When half-Heusler ZrCoSb [F-43m] is calculated with Meep, on r²SCAN with the gap of HSE06, the wire-grid extinction ratio at 365 nm is 51.5 dB and the wire-grid transmittance at 365 nm is 53 %. We ran Meep, on r²SCAN on Y2AlGe3 [Pnma] and found that its wire-grid extinction ratio at 365 nm is 35.9 dB and its wire-grid transmittance at 365 nm is 65 %. We ran Meep, on r²SCAN on hexagonal U3O8 and found that its wire-grid extinction ratio at 365 nm is 14.1 dB and its wire-grid transmittance at 365 nm is 75 %.